Calculated properties

[DFT (r2SCAN)] GaAs (gallium arsenide) in P42/mnm: volume of the conventional unit cell (Z = 4) = 192.1 Å³
[DFT (PBEsol)] Pt4BP in P4/mmm: volume of the conventional unit cell (6 atoms) = 84.10 Å³